When Rb₂LaNb₂O₇Cl (P4/mmm) is calculated with r²SCAN, the E_f is -3.0 eV atom⁻¹.
We ran r²SCAN on Sc₂Au₂CuZnAl₂ (P4̄m2) and found that its DOS within ~0.2 eV of EF is 0.221 states/eV per atom.
We ran MACE-MPA-0 (machine-learned potential) on LaRuSnSi (P2₁/m) (in the unit cell of LaRuGeSi) and found that its GH is 54.16 GPa, its E_VRH is 146.0 GPa, its Poisson's ratio from the Hill-averaged bulk and shear moduli is 0.348, its longitudinal sound velocity vl (polycrystalline) is 5.348 km/s, its S-wave velocity of the polycrystalline material is 2.582 km/s and its Debye temperature ΘD from the average sound velocity is 319.6 K.
When neutral N in an interstitial position (Nᵢ) in ordered W₀.₈₇₅Mo₀.₁₂₅ (R3̄m) (supercell size: 32 atoms, chemical potential limit: W-rich) is calculated with r2SCAN+SOC (remark: doubtful: it includes the strain energy of another functional's geometry), the energy of formation is 1.3 eV.
When Ba and Sr on each other's sites in ordered Ba₀.₂Sr₀.₈O (C2/m) (charge: 0) is calculated with r²SCAN, the ΔE for site exchange of a nearby atom pair is 0.06 eV.
When holes in SrCa₂SbN (P4/mmm) is calculated with r2SCAN + spin-orbit coupling (remark: The undoped crystal's own electrons and holes change the coefficient by 10 μV/K or more up to 10¹⁸ per cm³ at 600 K and up to 10¹⁹ at 900 K, and the second set's often at heavier doping and lower temperature too. Those values hang on the gap, and on giving electrons and holes the same relaxation time. r2SCAN usually makes a gap too narrow. HSE06 gives these bands a gap of 0.87 eV), the maximum PF/τ at room temperature with a Seebeck coefficient of at least 100 μV/K in magnitude is 3.0 ×10¹⁰ W/(m K² s), the maximum PF/τ at 600 K with a Seebeck coefficient of at least 100 μV/K in magnitude is 10 ×10¹⁰ W/(m K² s) and the maximum PF/τ at 900 K with a Seebeck coefficient of at least 100 μV/K in magnitude is 26 ×10¹⁰ W/(m K² s).
We ran r2SCAN+rVV10 on Fm-3m SrF2(110) on Pnma PrScO3(001) and found that its interfacial work of separation is 0.949 J/m², its minimum distance across the interface d_min is 2.18 Å and its interfacial dipole is -1.64 eV.
We ran r2SCAN+rVV10 on Bi₂In₄S₉(100) grown on PrOCl(001) and found that its interfacial work of separation is 0.25 J/m², its minimum distance across the interface d_min is 2.71 Å and its interfacial dipole is -0.10 eV.